Calculated properties

## wendwilsonite (Ca2Mg(AsO4)2·2H2O)
r2SCAN shifted to the HSE06 gap results
n(0): 1.68
high-frequency dielectric constant: 2.84
refractive index at a wavelength of 589 nm: 1.70
static electronic birefringence: 0.029
birefringence value (Δn) at λ = 589 nm: 0.030
Abbe number: 61

## YScO3 (Pnma)
r2SCAN shifted to the HSE06 gap results
n(0): 1.99
high-frequency dielectric constant: 3.96
refractive index at a wavelength of 589 nm: 2.02
static electronic birefringence: 0.048
birefringence value (Δn) at λ = 589 nm: 0.051
Abbe number: 45

## tetragonal Cl12K4RhSb (No. 123)
r2SCAN+rVV10 shifted to the HSE06 gap results
n(0): 1.87
high-frequency dielectric constant: 3.49
refractive index at a wavelength of 589 nm: 1.77
static electronic birefringence: 0.039
birefringence value (Δn) at λ = 589 nm: 0.287
direct absorption onset at α = 1 μm⁻¹: 1.63 eV

## monoclinic C12H6N18ORb2 (No. 15)
r2SCAN+rVV10 shifted to the HSE06 gap results
n(0): 1.78
high-frequency dielectric constant: 3.16
refractive index at a wavelength of 589 nm: 1.83
static electronic birefringence: 0.453
birefringence value (Δn) at λ = 589 nm: 0.497
Abbe number: 20

## NaBiCu2O4 (P4/nmm)
r2SCAN shifted to the HSE06 gap results
n(0): 2.26
high-frequency dielectric constant: 5.10
refractive index at a wavelength of 589 nm: 2.45
static electronic birefringence: 0.417
birefringence value (Δn) at λ = 589 nm: 0.607
Abbe number: 5.6

## monoclinic Br2H6N2Pb (No. 12)
r2SCAN shifted to the HSE06 gap + spin-orbit coupling results
n(0): 1.87
high-frequency dielectric constant: 3.49
refractive index at a wavelength of 589 nm: 1.94
static electronic birefringence: 0.203
birefringence value (Δn) at λ = 589 nm: 0.250
Abbe number: 15

## monoclinic copper(II) bisulfate (No. 14)
r2SCAN shifted to the HSE06 gap results
n(0): 1.58
high-frequency dielectric constant: 2.51
refractive index at a wavelength of 589 nm: 1.60
static electronic birefringence: 0.043
birefringence value (Δn) at λ = 589 nm: 0.049
Abbe number: 46

## rhombohedral rubidium hexafluorobromate(V) (No. 166)
r2SCAN shifted to the HSE06 gap results
n(0): 1.70
high-frequency dielectric constant: 2.88
refractive index at a wavelength of 589 nm: 1.74
static electronic birefringence: 0.017
birefringence value (Δn) at λ = 589 nm: 0.015
Abbe number: 22

## monoclinic Ag2Cr2NiS6 (No. 12)
r2SCAN shifted to the HSE06 gap results
n(0): 3.19
high-frequency dielectric constant: 10.2
refractive index at a wavelength of 589 nm: 3.73
static electronic birefringence: 0.363
birefringence value (Δn) at λ = 589 nm: 0.996
direct absorption onset at α = 1 μm⁻¹: 1.36 eV

## monoclinic C11H14BCoF4 (No. 9)
r2SCAN+rVV10 shifted to the HSE06 gap results
n(0): 1.71
high-frequency dielectric constant: 2.94
refractive index at a wavelength of 589 nm: 1.75
static electronic birefringence: 0.135
birefringence value (Δn) at λ = 589 nm: 0.173
Abbe number: 26

## trigonal PdPt3S6Tl2 (No. 164)
r2SCAN shifted to the HSE06 gap results
n(0): 4.13
high-frequency dielectric constant: 17.1
refractive index at a wavelength of 589 nm: 2.66
static electronic birefringence: 0.133
birefringence value (Δn) at λ = 589 nm: 0.036
direct absorption onset at α = 1 μm⁻¹: 0.84 eV

## triclinic C30H22Cl6N6Pd (No. 2)
r2SCAN+rVV10 shifted to the HSE06 gap results
n(0): 1.98
high-frequency dielectric constant: 3.93
refractive index at a wavelength of 589 nm: 2.27
static electronic birefringence: 0.489
birefringence value (Δn) at λ = 589 nm: 1.054
direct absorption onset at α = 1 μm⁻¹: 2.47 eV

## C11H11NO3S (P-1)
r2SCAN+rVV10 shifted to the HSE06 gap results
n(0): 1.80
high-frequency dielectric constant: 3.25
refractive index at a wavelength of 589 nm: 1.85
static electronic birefringence: 0.395
birefringence value (Δn) at λ = 589 nm: 0.450
Abbe number: 23

## Mg2P2Se6 (R-3)
r2SCAN+rVV10 shifted to the HSE06 gap results
n(0): 2.52
high-frequency dielectric constant: 6.36
refractive index at a wavelength of 589 nm: 2.68
static electronic birefringence: 0.343
birefringence value (Δn) at λ = 589 nm: 0.414
Abbe number: 12

## Cu(SeO2)2(AsF6)2 (C2)
r2SCAN shifted to the HSE06 gap results
n(0): 1.57
high-frequency dielectric constant: 2.46
refractive index at a wavelength of 589 nm: 1.59
static electronic birefringence: 0.061
birefringence value (Δn) at λ = 589 nm: 0.071
Abbe number: 36

## NaMnCl4 (C2/c)
r2SCAN+U+rVV10 shifted to the HSE06 gap results
n(0): 1.90
high-frequency dielectric constant: 3.60
refractive index at a wavelength of 589 nm: 2.03
static electronic birefringence: 0.144
birefringence value (Δn) at λ = 589 nm: 0.186
direct absorption onset at α = 1 μm⁻¹: 2.59 eV